Formula	Symmetry	Theory	Result
Zr4Ti	R-3m	r²SCAN+SOC	unit cell volume (hexagonal axes) 326.9 Å³; number of atoms in the cell 15
La4MgPd	F-43m	DFT-r2SCAN	unit cell volume (96 atoms) 3077 Å³; volume per atom 32.05 Å³
InIr	C2/m	DFT-r2SCAN	volume of the conventional unit cell (20 atoms) 364.2 Å³
orthorhombic PdS2	Pbca	rVV10	volume of the conventional unit cell 238.1 Å³; number of atoms in the cell 12